{"compound": "Hf3Ni2SiGe3", "space_group": "Cm", "method": "DFT (PBEsol)", "cell volume (Z = 2) [Å³]": 278.0}
{"compound": "CGe3La5", "space_group": "P63/mcm", "method": "r2SCAN meta-GGA", "cell volume [Å³]": 493.0, "number of atoms in the cell": 18}
{"compound": "Zr3Si", "space_group": "Pmmn", "method": "r2SCAN meta-GGA", "cell volume [Å³]": 160.1, "number of formula units Z": 2, "volume per atom [Å³]": 20.02}
{"compound": "BeCdHgSe3", "space_group": "Cm", "method": "HSE06 hybrid DFT", "cell volume [Å³]": 294.2, "number of formula units Z": 2}
{"compound": "NiAs-type MnSb", "space_group": "P63/mmc", "method": "SevenNet-0 (machine-learned potential)", "cell volume (4 atoms) [Å³]": 81.10, "volume per atom [Å³]": 20.27}
{"compound": "AgGaTi", "space_group": "Amm2", "method": "HSE03", "cell volume [Å³]": 98.61, "number of formula units Z": 2}
{"compound": "AsAuSe4", "space_group": "C2/c", "method": "DFT (PBEsol)", "cell volume (24 atoms) [Å³]": 634.1, "volume per atom [Å³]": 26.42}
{"compound": "Sr3TaAs3O", "space_group": "Pnma", "method": "r2SCAN+rVV10", "cell volume (Z = 4) [Å³]": 883.5}
{"compound": "CdF6SrZn", "space_group": "P312", "method": "CHGNet 0.3.0 (machine-learned potential)", "cell volume (Z = 1) [Å³]": 145.0}
{"compound": "Lu3NbO7", "space_group": "Cmcm", "method": "DFT (PBE)", "cell volume [Å³]": 551.9, "number of formula units Z": 4}
{"compound": "Au4Hg2Y", "space_group": "I4/mmm", "method": "PET-OMAD-S (machine-learned potential)", "cell volume (Z = 2) [Å³]": 275.9, "volume per atom [Å³]": 19.71}
{"compound": "MoTi2", "space_group": "I4/mmm", "method": "r2SCAN meta-GGA", "cell volume [Å³]": 99.12, "number of atoms in the cell": 6}